Computed values

At the rev-vdW-DF2 level, MoReSe4 (space group P-6m2) shows a cell volume (Z = 1) of 121.6 Å³.

According to PET-OMat (a learned potential that was trained on PBE), at its own relaxed structure and not DFT's, TmAu₂ (space group I4/mmm) has a unit cell volume (6 atoms) of 123.1 Å³.